Calculated properties

Calculations on Hf3Ni3PdAs4 (Pm) with r²SCAN yield an elastic modulus c46 of 0.3 GPa.

Calculations on ZrCoZn4 (Pmma) with r²SCAN yield an elastic modulus c44 of 43.5 GPa, an elastic modulus c55 of 59.8 GPa and an elastic modulus c66 of 94.7 GPa.